Computed values

PBEsol+DMFT run on LaRhSiN (space group P4/nmm) finished: γ = 2.964 mJ/(mol K²)
PBEsol+DMFT run on VFeNi4 (space group Cmmm) finished: γ = 36.036 mJ/(mol K²)
PBEsol+DMFT run on NiAu2In (space group P4/mmm) finished: γ = 9.000 mJ/(mol K²)
PBEsol+DMFT run on MoPtPdCu (space group F-43m) finished: γ = 14.256 mJ/(mol K²)
PBEsol+DMFT run on PtNi (space group Pmmn), uniaxial [001] strain of -2% finished: γ = 18.528 mJ/(mol K²); vs observed: unstrained Pt0.5Ni0.5 (alloy, disordered fcc, Fm-3m): Sommerfeld coefficient 12.81 mJ/(mol K²) (polycrystal, disordered, low-temperature specific heat)
PBEsol+DMFT run on YSc2Rh3Ni6 (space group C2/m) finished: γ = 77.63 mJ/(mol K²)
PBEsol+DMFT run on TiCo2Ni (space group P4/mmm) finished: γ = 24.560 mJ/(mol K²)
PBEsol+DMFT run on Ti2GaGe3 (space group Amm2), biaxially strained by +1.6% in the (001) plane finished: γ = 5.262 mJ/(mol K²)